Calculated properties

magnesium iron iridium silicide Mg2FeIr5Si2 (No. 127) by r2SCAN -> plasma energy 3.83 eV, root mean square (RMS) electron velocity on the Fermi surface 5.79 ×10⁵ m/s, product of resistivity and mean free path 20.6 ×10⁻¹⁶ Ω m², lowest plasma frequency ω_p 2.21 eV, largest principal value of ω_p 5.84 eV, resistivity scaling figure of merit ρλ for the best axis 9.15 ×10⁻¹⁶ Ω m²
Li5Mn6O12 (P1) by r2SCAN+U -> modulus of rigidity 62 GPa, Young's modulus 155 GPa
SiTeS (No. 14), point defect Co(Si) by r2SCAN+rVV10, against HSE06's band edges -> E_C − E_D 2.43 eV, acceptor ionization energy 1.04 eV, min(E_T − E_V, E_C − E_T) for the deepest defect level 1.04 eV
Y2ScCuAl3Ge2 (No. 38) by r2SCAN -> plasma energy 3.50 eV, root mean square (RMS) electron velocity on the Fermi surface 4.76 ×10⁵ m/s, product of resistivity and mean free path 19.8 ×10⁻¹⁶ Ω m², lowest plasma frequency ω_p 2.95 eV, largest principal value of ω_p 3.84 eV, resistivity scaling figure of merit ρλ for the best axis 17.0 ×10⁻¹⁶ Ω m²
NaBrO2 (sodium bromite) (No. 14) by r2SCAN -> elastic constant C46 -1.2 GPa
platinum copper silicide Pt5Cu2Si (No. 55) by r2SCAN -> bandgap calculated with spin–orbit coupling (SOC) 0.00 eV
BeBrF (No. 14) by r2SCAN + spin-orbit coupling -> hole-band spin splitting 0.00 meV, linear-in-k valence-band spin-splitting parameter 0.00 eV Å, conduction-band spin splitting 0.00 meV, spin-splitting coefficient α_CB 0.00 eV Å
GeBiSbTe4 (No. 8) by HSE06 -> calculated E_g^dir 0.556 eV [expt.: GeBiSbTe4 (trigonal, R-3m): band gap 0.2 eV]